Compound, Space group, Case, Method, Volume [Å³/atom]
CsRbK2Pd2P4, Amm2, -, r2SCAN+rVV10, 27.0
HfNi2B2, C2/c, -, r2SCAN, 10.4
C16H11BrO, P1, -, SevenNet-l3i5+D3(BJ) (machine-learned potential), 10.0
Mg5Zr3, I4/mmm, under biaxial strain of -4.5% in the (001) plane, r2SCAN, 21.2